Compound; Space group; Case; Functional; Remark; Result
TiN on 2.1 nm HfO2 and 0.4 nm SiO2, cap plane with 2 Al and 1 Zr, oxygen plane with 3 vacant, contact plane with 4 vacant; -; -; Tsu-Esaki tunnelling with the PBEsol/HSE06 barrier and PBEsol band mass; -; log10 gate leakage -11.0 A/cm²
ordered In2.5Ga0.5N2As; No. 157; Si on the As site (Si_As), 1 out of 6; rSCAN; doubtful: the moment doesn't fit the electron count, so bands are partly filled on this k-mesh; computed gap between the highest occupied and lowest unoccupied levels 0.000 eV